DFT results

With r²SCAN, we obtain for BaCuThS4 (P2_1/m, No. 11) a unit cell volume (Z = 2) of 329.6 Å³.

Calculations on (NH4)2C6O8N6 (C2/m, No. 12) with r2SCAN+rVV10 yield a unit-cell volume of 549.0 Å³, a number of formula units Z of 2 and a volume per atom of 9.150 Å³.